Computed values

HSE06 run on ReTeSCl4 in I-4 finished: calculated least direct gap = 3.30 eV, calculated band gap with spin-orbit coupling = 3.00 eV, calculated least direct gap with spin-orbit coupling = 3.00 eV
r2SCAN run on Y3CuSnS7 in P63, hexagonal finished: mean longitudinal polar phonon = 35 meV
r²SCAN with HSE06 band edges run on HoCuS2 in Pnma, orthorhombic, H_i defect, Δμ at the growth limit of lowest defect ΔHf finished: formation energy with Fermi level at valence band top (charge +1) = 0.38 eV, formation energy with Fermi level at valence band top (charge 0) = 2.41 eV, formation energy with Fermi level at valence band top (charge -1) = 3.58 eV, formation energy with Fermi level at valence band top (charge -2) = 6.67 eV
r²SCAN+D3(BJ) run on Al4P3As in R3m, rhombohedral finished: mean electron mass = 0.32 m_e
r²SCAN+rVV10 with HSE06 band edges run on I4/mmm Gd2BiO2(103) on F-43m ZnS(110), fit 2 (remark: this method failed a lab check: a barrier's change between two metals on one substrate; 4f levels left out) finished: electron barrier = 1.40 eV, hole barrier = 2.00 eV
HSE06 run on sodium lithium carbonate in P1, triclinic, (010) face, terminated by Li over Li and O, from the bulk band edges finished: surface ionization energy = 6.29 eV
r2SCAN run on CaNiPtGe2 in I-4m2, tetragonal finished: volume = 17.7 Å³/atom
r2SCAN run on Y4(Te4O10)(SO4)4 in P-1, triclinic finished: electron mass (along c) = 0.51 m_e, electron mass (at 2° from a) = 4.5 m_e, electron mass (normal to the ac plane) = 21 m_e
r²SCAN+U run on BaNi4O8 in R-3m, rhombohedral finished: mean linear thermal expansion at 300 K = 6.0 ppm/K, mean linear thermal expansion from 300 to 1000 K = 7.4 ppm/K, fully quasi harmonic thermal expansion at 300 K = 6.1 ppm/K, mean Gruneisen parameter at 300 K = 0.76, thermal pressure at 300 K = 1.6 MPa/K, zero point swelling = 0.67 % of volume
r²SCAN+rVV10 run on C11H11N3O3 in P21 finished: electrons per atom (filled shells, C 2p) = 2.7, band centre from the valence band top (filled shells, C 2p) = -5.47 eV, electrons per atom (filled shells, H 1s) = 0.6, band centre from the valence band top (filled shells, H 1s) = -6.81 eV, electrons per atom (filled shells, O 2p) = 4.5, band centre from the valence band top (filled shells, O 2p) = -4.31 eV
SevenNet-0 (machine-learned potential) run on HfSi2C3 in Imm2, orthorhombic finished: volume = 12.0 Å³/atom
r2SCAN run on Y5MgCo2 in Immm, orthorhombic finished: nearest neighbours (Y–Co) = 2.71 Å, nearest neighbours (Y–Mg) = 3.52 Å
r2SCAN run on Sn6TaOF15 in Cc, monoclinic finished: electrons per atom (filled shells, O 2p) = 4.8, band centre from the valence band top (filled shells, O 2p) = -2.97 eV, electrons per atom (filled shells, F 2p) = 5.6, band centre from the valence band top (filled shells, F 2p) = -4.18 eV
phonons alone in PBEsol, at 300 K, with spin-orbit coupling run on HgSb2 in P-3m1, trigonal finished: phonon-limited resistivity at 300 K, with spin-orbit coupling = 22.80 μΩ cm, mean free path of electrons at 300 K, with spin-orbit coupling = 7.5 nm
r2SCAN run on Sc2MgNi2 in P4/mbm, tetragonal finished: plasma frequency = 3.92 eV, rms Fermi velocity = 3.48 ×10⁵ m/s, resistivity times mean free path = 12.9 ×10⁻¹⁶ Ω m², lowest plasma frequency = 2.78 eV, highest plasma frequency = 4.38 eV, resistivity times mean free path along best axis = 11.1 ×10⁻¹⁶ Ω m²
HSE06 + spin-orbit coupling run on Mg2ZnF6 in Pnnm, orthorhombic, p-type conduction (remark: The holes are so heavy that they may hop rather than move in bands, which the calculation assumes) finished: Seebeck coefficient at 300 K (doping 1e+18 per cm³) = 801 μV/K, Seebeck coefficient at 300 K (doping 1e+19 per cm³) = 603 μV/K, Seebeck coefficient at 300 K (doping 1e+20 per cm³) = 404 μV/K, Seebeck coefficient at 300 K (doping 1e+21 per cm³) = 206 μV/K